| crystal | space group | method | result |
|---|---|---|---|
| trigonal Pu₂O₂Te | P3̄m1, no. 164 | r2SCAN | conventional cell volume (5 atoms) 102.3 Å³ |
| Cu4In4SeS7 | Imm2 | r2SCAN | unit cell volume 691.5 Å³; number of formula units Z 2; volume per atom 21.61 Å³ |
| orthorhombic Pb₄V₂O₄(Se₂O₅)(SeO₃)₄ | Fdd2, no. 43 | PBE+U | cell volume 4390 Å³; number of atoms in the cell 264; volume per atom 16.63 Å³ |
| beta′-TaRu | - | r2SCAN | volume of the conventional unit cell (Z = 1) 31.40 Å³ |